Computed values

hexagonal BaGe3 (#194)
functional: r²SCAN
solar absorptivity of a planar surface: 47 %
negative of the ratio of the real to the imaginary part of the permittivity at 555 nm: 0.00
optical reflectance for 555 nm light: 53 %
reflectivity difference ΔR between polarisations at λ = 555 nm: 32 points
ratio of the two largest principal plasma energies (smaller/larger): 0.28

Lu2Pt (Pnma)
functional: r²SCAN+rVV10
solar absorptivity of a planar surface: 48 %
negative of the ratio of the real to the imaginary part of the permittivity at 633 nm: 0.00
optical reflectance for 633 nm light: 48 %
reflectivity difference ΔR between polarisations at λ = 633 nm: 4 points

KNaBi2 (P4/mmm)
functional: r²SCAN+rVV10
solar absorptivity of a planar surface: 30 %
negative of the ratio of the real to the imaginary part of the permittivity at 555 nm: 4.86
optical reflectance for 555 nm light: 71 %
reflectivity difference ΔR between polarisations at λ = 555 nm: 71 points
ratio of the two largest principal plasma energies (smaller/larger): 1

YMgSn (I4/mmm)
functional: r²SCAN
solar absorptivity of a planar surface: 51 %
negative of the ratio of the real to the imaginary part of the permittivity at 532 nm: 0.00
optical reflectance for 532 nm light: 47 %
visible light transmission (VLT) at 10 nm film thickness: 28 %
reflectivity difference ΔR between polarisations at λ = 532 nm: 1 points

tetragonal Y2Cu2In (#127)
functional: r²SCAN
solar absorptivity of a planar surface: 41 %
negative of the ratio of the real to the imaginary part of the permittivity at 250 nm: 0.31
optical reflectance for 250 nm light: 42 %
visible light transmission (VLT) at 10 nm film thickness: 34 %

hexagonal LiZnIn (#194)
functional: r²SCAN
solar absorptivity of a planar surface: 27 %
negative of the ratio of the real to the imaginary part of the permittivity at 300 nm: 2.20
optical reflectance for 300 nm light: 78 %
visible light transmission (VLT) at 10 nm film thickness: 16 %
reflectivity difference ΔR between polarisations at λ = 300 nm: 6 points

ScNi4B (P6/mmm)
functional: r²SCAN
solar absorptivity of a planar surface: 35 %
negative of the ratio of the real to the imaginary part of the permittivity at 250 nm: 0.30
optical reflectance for 250 nm light: 44 %
visible light transmission (VLT) at 10 nm film thickness: 21 %

hexagonal Nb2SnB (#194)
functional: r²SCAN
solar absorptivity of a planar surface: 48 %
negative of the ratio of the real to the imaginary part of the permittivity at 633 nm: 0.00
optical reflectance for 633 nm light: 42 %

rhombohedral Rb4Au7Tl2 (#166)
functional: r²SCAN
solar absorptivity of a planar surface: 50 %
negative of the ratio of the real to the imaginary part of the permittivity at 633 nm: 0.00
optical reflectance for 633 nm light: 51 %
visible light transmission (VLT) at 10 nm film thickness: 28 %
reflectivity difference ΔR between polarisations at λ = 633 nm: 2 points
ratio of the two largest principal plasma energies (smaller/larger): 0.83

Ca3Tl5Sb (P63/mcm)
functional: r²SCAN
solar absorptivity of a planar surface: 29 %
negative of the ratio of the real to the imaginary part of the permittivity at 300 nm: 0.74
optical reflectance for 300 nm light: 51 %
visible light transmission (VLT) at 10 nm film thickness: 21 %
reflectivity difference ΔR between polarisations at λ = 300 nm: 2 points
ratio of the two largest principal plasma energies (smaller/larger): 0.51

TiAl3-type Pd3In (#139)
functional: r²SCAN
solar absorptivity of a planar surface: 36 %
negative of the ratio of the real to the imaginary part of the permittivity at 633 nm: 0.40
optical reflectance for 633 nm light: 63 %
visible light transmission (VLT) at 10 nm film thickness: 25 %
reflectivity difference ΔR between polarisations at λ = 633 nm: 5 points
ratio of the two largest principal plasma energies (smaller/larger): 0.86

cubic Mg2HgGa (#225)
functional: r²SCAN
solar absorptivity of a planar surface: 11 %
negative of the ratio of the real to the imaginary part of the permittivity at 800 nm: 7.10
optical reflectance for 800 nm light: 96 %
visible light transmission (VLT) at 10 nm film thickness: 42 %
reflectivity difference ΔR between polarisations at λ = 800 nm: 0 points

SrY3Bi4 (Pm-3m)
functional: r²SCAN
solar absorptivity of a planar surface: 61 %
negative of the ratio of the real to the imaginary part of the permittivity at 633 nm: 0.00
optical reflectance for 633 nm light: 33 %

CaGeSb2 (P4/mmm)
functional: r²SCAN
solar absorptivity of a planar surface: 20 %
negative of the ratio of the real to the imaginary part of the permittivity at 532 nm: 1.44
optical reflectance for 532 nm light: 79 %
visible light transmission (VLT) at 10 nm film thickness: 19 %
reflectivity difference ΔR between polarisations at λ = 532 nm: 5 points

hexagonal CaNb2B6 (#191)
functional: r²SCAN
solar absorptivity of a planar surface: 43 %
negative of the ratio of the real to the imaginary part of the permittivity at 800 nm: 0.00
optical reflectance for 800 nm light: 51 %
visible light transmission (VLT) at 10 nm film thickness: 23 %
reflectivity difference ΔR between polarisations at λ = 800 nm: 7 points

tetragonal Li2HgAl (#123)
functional: r²SCAN
solar absorptivity of a planar surface: 19 %
negative of the ratio of the real to the imaginary part of the permittivity at 350 nm: 2.94
optical reflectance for 350 nm light: 82 %
visible light transmission (VLT) at 10 nm film thickness: 16 %
reflectivity difference ΔR between polarisations at λ = 350 nm: 1 points
ratio of the two largest principal plasma energies (smaller/larger): 1

CaBe2Ge2-type SrPd2Sb2
functional: r²SCAN
solar absorptivity of a planar surface: 39 %
negative of the ratio of the real to the imaginary part of the permittivity at 633 nm: 0.87
optical reflectance for 633 nm light: 62 %
visible light transmission (VLT) at 10 nm film thickness: 57 %

cubic IrSn2 (#225)
functional: r²SCAN
solar absorptivity of a planar surface: 41 %
negative of the ratio of the real to the imaginary part of the permittivity at 633 nm: 0.22
optical reflectance for 633 nm light: 49 %
visible light transmission (VLT) at 10 nm film thickness: 37 %
reflectivity difference ΔR between polarisations at λ = 633 nm: 0 points
imaginary part of the interband dielectric function averaged over 800–2500 nm: 22.3

hexagonal Ba2PdGe3 (#191)
functional: r²SCAN
solar absorptivity of a planar surface: 57 %
negative of the ratio of the real to the imaginary part of the permittivity at 633 nm: 0.00
optical reflectance for 633 nm light: 40 %
visible light transmission (VLT) at 10 nm film thickness: 40 %
reflectivity difference ΔR between polarisations at λ = 633 nm: 19 points
imaginary part of the interband dielectric function averaged over 800–2500 nm: 19.8

trigonal Nb2NS2 (#164)
functional: r²SCAN+rVV10
solar absorptivity of a planar surface: 54 %
negative of the ratio of the real to the imaginary part of the permittivity at 633 nm: 0.00
optical reflectance for 633 nm light: 42 %

tetragonal Li3Pt2Bi2 (#122)
functional: r²SCAN+rVV10
solar absorptivity of a planar surface: 37 %
ratio of the two largest principal plasma energies (smaller/larger): 1

cubic LiMg (#227)
functional: r²SCAN
solar absorptivity of a planar surface: 21 %
negative of the ratio of the real to the imaginary part of the permittivity at 633 nm: 0.79
optical reflectance for 633 nm light: 73 %
visible light transmission (VLT) at 10 nm film thickness: 25 %
reflectivity difference ΔR between polarisations at λ = 633 nm: 0 points
ratio of the two largest principal plasma energies (smaller/larger): 1

orthorhombic SrPdIn (#62)
functional: r²SCAN
solar absorptivity of a planar surface: 40 %
negative of the ratio of the real to the imaginary part of the permittivity at 633 nm: 0.27
optical reflectance for 633 nm light: 52 %
visible light transmission (VLT) at 10 nm film thickness: 32 %

orthorhombic MoPtGe (#62)
functional: r²SCAN
solar absorptivity of a planar surface: 45 %
negative of the ratio of the real to the imaginary part of the permittivity at 633 nm: 0.00
optical reflectance for 633 nm light: 55 %
visible light transmission (VLT) at 10 nm film thickness: 24 %